Computed values

According to SevenNet-l3i5+D3(BJ) (machine-learned potential), Sc₅YN₆ in P2/m, no. 10 has a conventional cell volume (Z = 1) of 141.2 Å³.

At the DFT-HSE06 level, strontium orthogermanate in Fddd, no. 70 shows a cell volume of 903.1 Å³, a number of formula units Z of 8 and a volume per atom of 16.13 Å³.

At the DFT-r2SCAN level, KY₂CuS₄ in Cmcm, no. 63 shows a volume of the conventional unit cell (Z = 4) of 727.7 Å³.

At the MACE-MPA-0+D3(BJ) (machine-learned potential) level, Sb6Se6TeS2 in Cm shows a conventional cell volume (30 atoms) of 791.2 Å³.

According to PET-OMat-S (machine-learned potential), Na₂KPS₄ in I4̄2m, no. 121 has a volume of the conventional unit cell of 412.2 Å³ and a number of formula units Z of 2.

According to r2SCAN+U, NaFe₅O₈ in Pmna, no. 53 has a cell volume (Z = 2) of 301.6 Å³ and a volume per atom of 10.77 Å³.

At the PBE+D3 level, Ag₂Nb(S₂)(P₂S₆) in Pnma, no. 62 shows a unit cell volume (Z = 8) of 2138 Å³ and a volume per atom of 20.56 Å³.

According to rVV10, W₂O₂Cl₃F₃ in Pm, no. 6 has a unit cell volume (10 atoms) of 201.6 Å³.